Simulation summary

With r²SCAN, we obtain for Mg₂HfIn₄ (Cmmm) a volume of 24 Å³/atom.
Calculations on one cation vacancy plus one anion vacancy in RbCl (rock-salt) with r²SCAN yield a formation energy (far apart and fully charged) of 2.21 eV.
With r²SCAN, we obtain for Ba₂Pt₃AuZn₄ (P4̄m2) a plasma frequency of 3.96 eV, a rms Fermi velocity of 6.33 ×10⁵ m/s, a resistivity times mean free path of 21.1 ×10⁻¹⁶ Ω m², a lowest plasma frequency of 2.75 eV, a highest plasma frequency of 4.44 eV and a resistivity times mean free path along best axis of 17.0 ×10⁻¹⁶ Ω m².
With HSE, we obtain for BaSn₃Te₄ (Cmmm) an electronic permittivity of 20.1, a refractive index of 4.48, a birefringence of 0.162, a reflectance below the gap of 0.403 and an electronic polarisability of 57.4 Å³ per formula unit.
Calculations on W₄Mn₃ (P6/mmm) with r²SCAN yield a net moment of 0.0 μB/atom.
Calculations on Mn₃InSb₅ (P6/mmm) with r²SCAN yield a resistivity times mean free path along worst axis of 133 ×10⁻¹⁶ Ω m².
Calculations on ZrS₃ (P2₁/m) with r2SCAN+rVV10 yield a mean voltage with Li down to 0.05 V of 1.31 V, a capacity for Li down to 0.05 V of 858 mAh/g and a change of volume with Li down to 0.05 V of 91 %.
Calculations on V₂H (I4₁/amd) with r²SCAN yield an absorption of a small sphere in water (400 to 700 nm) of 10 μm²/μm³ and an absorption of a small sphere in water (700 to 1350 nm) of 4.8 μm²/μm³.